According to r²SCAN+rVV10 with HSE06 band edges, As_Ge in Ge₂SSe (space group Pmc2₁, #26) (site 2b at 0.5 0.36 0.25, in the growth that favours it most) (remark: further charges may be stable) has a formation energy with Fermi level at valence band top (charge +1) of 0.26 eV, a formation energy with Fermi level at valence band top (charge 0) of 1.29 eV and a formation energy with Fermi level at valence band top (charge -1) of 2.18 eV. At the r²SCAN with HSE06 band edges level, interstitial H in Ge7Si25 (space group P1) (in the growth that favours it most) shows a formation energy with Fermi level at valence band top (charge +1) of 1.63 eV, a formation energy with Fermi level at valence band top (charge 0) of 2.61 eV and a formation energy with Fermi level at valence band top (charge -1) of 2.88 eV. At the r²SCAN+rVV10 with HSE06 band edges level, F on Se's site in Ag2BeSnSe4 (space group I-4) (in the growth that favours it most) shows a formation energy with Fermi level at valence band top (charge +1) of 1.56 eV, a formation energy with Fermi level at valence band top (charge 0) of 2.07 eV and a formation energy with Fermi level at valence band top (charge -1) of 2.63 eV. At the r²SCAN with HSE06 band edges level, Ge_Hg in Ag₂GeHgS₄ (space group I4̄2m, #121) (in the growth that favours it most) (remark: further charges may be stable) shows a formation energy with Fermi level at valence band top (charge +2) of -0.33 eV, a formation energy with Fermi level at valence band top (charge +1) of 0.33 eV and a formation energy with Fermi level at valence band top (charge 0) of 0.84 eV. At the r²SCAN+rVV10 with HSE06 band edges level, Va_Cd in Cd₂HgSe₃ (space group Cc, #9) (site 4a at 0.0 0.25 0.5, in the growth that favours it most) (remark: further charges may be stable) shows a formation energy with Fermi level at valence band top (charge +4) of 1.77 eV, a formation energy with Fermi level at valence band top (charge +3) of 1.44 eV, a formation energy with Fermi level at valence band top (charge +2) of 1.26 eV, a formation energy with Fermi level at valence band top (charge 0) of 1.86 eV and a formation energy with Fermi level at valence band top (charge -2) of 2.64 eV. According to r²SCAN with HSE06 band edges, Va_O in O₂RbSm (space group R3̄m, #166) (in the growth that favours it most) (remark: further charges may be stable) has a formation energy with Fermi level at valence band top (charge +2) of -4.21 eV, a formation energy with Fermi level at valence band top (charge +1) of -1.52 eV and a formation energy with Fermi level at valence band top (charge 0) of 2.70 eV. According to r²SCAN with HSE06 band edges, Sr_Ag in Ag₂GeMgO₄ (space group I4̄, #82) (site 2c at 0 0.5 0.25, in equilibrium with the phases into which the crystal would decompose) (remark: further charges may be stable) has a formation energy with Fermi level at valence band top (charge +1) of -0.33 eV and a formation energy with Fermi level at valence band top (charge 0) of 1.60 eV.